{"formula": "VO2F", "sg": "Imma", "xc": "PET-OMAD-S (machine-learned potential)", "cell volume (Z = 4) [Å³]": 198.6}
{"formula": "cesium rubidium fluoride (CsRbF2)", "sg": "P4/mmm, No. 123", "xc": "DFT-LDA", "cell volume [Å³]": 78.10, "number of atoms in the cell": 4}
{"formula": "intermetallic CaLaAl2", "sg": "Amm2, No. 38", "xc": "DFT (r2SCAN)", "volume of the conventional unit cell (16 atoms) [Å³]": 420.5}
{"formula": "gamma′-AlNi3", "sg": "Pm-3m, No. 221", "xc": "MACE-MPA-0 (machine-learned potential)", "volume of the unit cell [Å³]": 45.17, "number of atoms in the cell": 4}
{"formula": "ceria (CeO2)", "sg": "Fm-3m, No. 225", "xc": "hybrid DFT (HSE06)", "volume of the conventional unit cell (Z = 4) [Å³]": 157.0}
{"formula": "CO2-III", "sg": "Cmce", "xc": "optB88-vdW", "unit cell volume [Å³]": 164.0, "number of formula units Z": 4}
{"formula": "Mo4SSe7", "sg": "R3m, No. 160", "xc": "DFT-LDA", "unit cell volume (hexagonal axes) [Å³]": 693.4, "number of formula units Z": 3}
{"formula": "PdPtSe2Te2", "sg": "Pm, No. 6", "xc": "PBE+D3(BJ)", "cell volume (6 atoms) [Å³]": 129.2}
{"formula": "vacancy-ordered double perovskite Cl6Cs2Zr", "xc": "DFT (PBE)", "unit-cell volume (36 atoms) [Å³]": 1250}
{"formula": "potassium zinc gold chloride (KZnAuCl4)", "sg": "C2, No. 5", "xc": "r²SCAN+rVV10", "volume of the conventional unit cell [Å³]": 372.4, "number of formula units Z": 2}
{"formula": "tantalum niobium sulfide (TaNbS4)", "sg": "Pm, No. 6", "xc": "optB86b-vdW", "unit cell volume (6 atoms) [Å³]": 116.2}
{"formula": "MnFeBr4", "sg": "C2/m", "xc": "r²SCAN+U+rVV10", "cell volume V (12 atoms) [Å³]": 314.5}
{"formula": "GeSi6Sn", "sg": "Pm, No. 6", "xc": "r²SCAN+SOC", "cell volume V (8 atoms) [Å³]": 176.2}
{"formula": "intermetallic LaPd3Al5", "sg": "Cmcm, No. 63", "xc": "DFT (r2SCAN)", "cell volume V [Å³]": 666.0, "number of atoms in the cell": 36}
{"formula": "intermetallic Cu6Ga2Al", "sg": "C2/m, No. 12", "xc": "DFT (r2SCAN)", "unit cell volume (Z = 2) [Å³]": 224.5, "volume per atom [Å³]": 12.47}
{"formula": "intermetallic Mn3IrPd2", "sg": "P4/mmm, No. 123", "xc": "DFT (PBE)", "volume of the unit cell (12 atoms) [Å³]": 170.3, "volume per atom [Å³]": 14.19}
{"formula": "calcium europium tin sulfide (CaEu2SnS4)", "sg": "Cmmm, No. 65", "xc": "DFT (r2SCAN)", "volume of the conventional unit cell [Å³]": 399.8, "number of atoms in the cell": 16}
{"formula": "thorium nickel germanide (ThNiGe)", "sg": "P4/nmm, No. 129", "xc": "DFT (r2SCAN)", "volume of the conventional unit cell [Å³]": 120.4, "number of formula units Z": 2}
{"formula": "3R-ZrCl2", "sg": "R3m", "xc": "vdW-DF3-opt2", "unit cell volume (hexagonal axes) [Å³]": 189.9, "number of formula units Z": 3}
{"formula": "hafnium iridium antimonide (HfIrSb)", "sg": "P-42m, No. 111", "xc": "hybrid DFT (HSE06)", "unit cell volume (Z = 4) [Å³]": 254.1}
{"formula": "intermetallic Mo3Pt5", "sg": "Cmmm, No. 65", "xc": "DFT (PBEsol)", "unit cell volume [Å³]": 239.5, "number of atoms in the cell": 16, "volume per atom [Å³]": 14.97}
{"formula": "Ba4Cu4SSe4Te", "sg": "P-1, No. 2", "xc": "hybrid DFT (HSE06)", "unit cell volume [Å³]": 368.1, "number of formula units Z": 1}
{"formula": "intermetallic AuAg3In2", "sg": "Amm2, No. 38", "xc": "hybrid DFT (HSE06)", "unit cell volume [Å³]": 230.0, "number of formula units Z": 2}
{"formula": "intermetallic HfScCu", "sg": "P4/mmm, No. 123", "xc": "BEEF-vdW", "unit cell volume [Å³]": 115.4, "number of formula units Z": 2}
{"formula": "LaIr2GeSi", "sg": "I4mm", "xc": "AM05", "unit-cell volume [Å³]": 177.1, "number of atoms in the cell": 10, "volume per atom [Å³]": 17.71}
{"formula": "rubidium silver vanadium sulfide (RbAg2VS4)", "sg": "I-42m, No. 121", "xc": "DFT (r2SCAN)", "unit cell volume (16 atoms) [Å³]": 385.3}
{"formula": "CdHgZnS3", "sg": "P3m1", "xc": "Stillinger-Weber (force field)", "unit cell volume (6 atoms) [Å³]": 138.6, "volume per atom [Å³]": 23.11}
{"formula": "CaIrO3-type F3MgNa", "xc": "hybrid DFT (HSE06)", "unit-cell volume (20 atoms) [Å³]": 223.0}
{"formula": "Ba2Sr2AsSe2I", "sg": "P2/m", "xc": "DFT (PBEsol)", "conventional cell volume (8 atoms) [Å³]": 277.5}
{"formula": "BCFeY", "sg": "P4mm, No. 99", "xc": "MACE-MPA-0 (machine-learned potential)", "cell volume (8 atoms) [Å³]": 97.77, "volume per atom [Å³]": 12.22}
{"formula": "hafnium silver germanide (HfAgGe2)", "sg": "P4/nmm, No. 129", "xc": "PET-OMat-S (machine-learned potential)", "volume of the unit cell (8 atoms) [Å³]": 144.8, "volume per atom [Å³]": 18.10}
{"formula": "Au2SbSi", "sg": "R-3m, No. 166", "xc": "DFT (r2SCAN)", "cell volume (hexagonal axes, Z = 3) [Å³]": 241.9}